Simulation summary

CaAs2O6 (P-31m); PBEsol, with HSE06's band energies; acoustic-mode share of the resistance to electron transport, to the nearest 5 percent: 5 %; electron momentum relaxation time: 23 fs; mobility of electrons along the most favourable axis, calculated with full matrix elements: 99 cm²/(V s); thermopower magnitude at an electron density of 10¹⁸ cm⁻³ from the same model: 350 μV/K; conduction-band density-of-states mass from the HSE06 band structure: 0.47 m_e; basal-plane electron mobility (tetragonal, trigonal or hexagonal crystal): 99 cm²/(V s)
MoMgN2 (P6_3/mmc); PBEsol, with HSE06's band energies; acoustic-mode share of the resistance to electron transport, to the nearest 5 percent: 5 %; electron momentum relaxation time: 52 fs; mobility of electrons along the most favourable axis, calculated with full matrix elements: 250 cm²/(V s); thermopower magnitude at an electron density of 10¹⁸ cm⁻³ from the same model: 540 μV/K; conduction-band density-of-states mass from the HSE06 band structure: 2.77 m_e; basal-plane electron mobility (tetragonal, trigonal or hexagonal crystal): 250 cm²/(V s)